DFT results

GeO2(101) (P4_2/mnm) deposited on In4Te3(100) (Pnnm) was studied in r2SCAN+rVV10 with HSE06 band edges, where its valence band offset E_v(GeO2) − E_v(In4Te3) equals -3.08 eV and its conduction band offset E_c(GeO2) − E_c(In4Te3) equals 0.201 eV.